{"formula": "gadolinium aluminate perovskite", "sg": "Pnma, No. 62", "xc": "r2SCAN", "B_0 [GPa]": 203, "experiment": "bulk modulus = 203 GPa (perovskite, adiabatic aggregate value)"}
{"formula": "amorphous Sn₀.₅In₀.₂₅Zn₀.₂₅O₁.₆₃", "xc": "r²SCAN+rVV10", "remark": "a learned potential made the glass", "gravimetric density [g cm⁻³]": 6.426, "Young modulus [GPa]": 102.106, "mean cation coordination number": 5.441, "mean bond length ⟨d⟩ [Å]": 2.077, "formation energy relative to the pure elements [eV/atom]": -1.713}
{"formula": "La₂Ir₄Sn₃Ge", "sg": "P4̄m2, No. 115", "xc": "r2SCAN", "La 5d partial density of states at the Fermi level per eV per La atom": 0.70, "La 4f partial density of states at the Fermi level per eV per La atom": 0.084, "Ir 5d partial density of states at the Fermi level per eV per Ir atom": 0.45, "Sn 5s partial density of states at the Fermi level per eV per Sn atom": 0.047, "Sn 5p partial density of states at the Fermi level per eV per Sn atom": 0.32, "Ge 4s partial density of states at the Fermi level per eV per Ge atom": 0.023}
{"formula": "Ag₆AuSb", "sg": "P4/mmm, No. 123", "xc": "r2SCAN", "electric field gradient (EFG) V_zz at antimony nuclei [×10²¹ V/m²]": -5.80, "η of the EFG at Sb": 0.00, "magnitude of the Sb quadrupole coupling constant [MHz]": 76.1, "frequency of the uppermost Sb NQR line [MHz]": 22.8}
{"formula": "SrFe3O(PO4)3", "sg": "P21/m", "case": "at 600 K", "xc": "r²SCAN+U", "lattice thermal conductivity [W/(m·K)]": 1.5, "isotopically pure lattice thermal conductivity [W/(m·K)]": 1.5, "κ_lat (grain size 100 nm) [W/(m·K)]": 1.4, "thermal diffusivity α (lattice only) [mm²/s]": 0.52, "ρc_v [MJ/(m³ K)]": 2.93, "mode-heat-capacity-weighted average anharmonic linewidth as a percentage of frequency": 5.8}
{"formula": "Ba₂IrNbO₆", "sg": "Fm3̄m, No. 225", "case": "at T = 300 K", "xc": "r2SCAN", "cutoff frequency for 50% of the phonon heat transport [cm^-1]": 71, "cutoff frequency for 90% of the phonon heat transport [cm^-1]": 249}
{"formula": "Ir₅Pt", "sg": "P4/mmm, No. 123", "xc": "r2SCAN", "free-carrier plasma energy without interband screening [eV]": 8.54, "minimum principal-axis bare plasma energy ħω_p,min [eV]": 7.76, "plasmonic FOM (−Re ε/Im ε) at 633 nm": 0.74, "fraction of incident sunlight absorbed by an opaque specimen [%]": 20, "VLT (10 nm film) [%]": 10, "width of the hyperbolic region [eV]": 0.00}
{"formula": "CuGaTeSe", "sg": "Pmm2, No. 25", "xc": "r2SCAN", "net spin moment [μ_B/atom]": 0.00}